DFT results

Cu₂BiSbS₂Cl₄ [Amm2, No. 38]; PET-MAD-S 1.6 (machine-learned potential) (remark: without LO-TO splitting); highest Γ-point phonon frequency: 306 cm⁻¹
(101)-oriented silver iron sulfide surface [I4̄2d, No. 122], half a plane of S termination above Fe; r2SCAN; position of filled surface states above the valence band edge: 0.24 eV; E_CBM − ESS (lowest unoccupied surface state): 0.12 eV; direction-averaged surface stress (tensile positive): -0.1 N/m
LiBiS₂ [P3̄m1, No. 164]; r2SCAN+rVV10; computed Eg: 1.81 eV
(001)-oriented Er₃Cu₄Ge₄ surface [Immm, No. 71]; r2SCAN; specific surface energy: 1.62 J/m²